Calculated properties

* CsCu2AsO4 (space group I4/mcm): r2SCAN total spin moment 0.00 μB/formula unit